monoclinic Nb3Pt4Al2 in C2/m, #12; r2SCAN; bulk modulus: 223 GPa
cubic ordered VW0.5Mo0.5 in Fm-3m, #225; r2SCAN; bulk modulus: 248 GPa
kesterite Cu2CdSnSe4 in I-4; r²SCAN+rVV10; bulk modulus: 63 GPa
SnSe2 in R-3m; r²SCAN+rVV10; bulk modulus: 31 GPa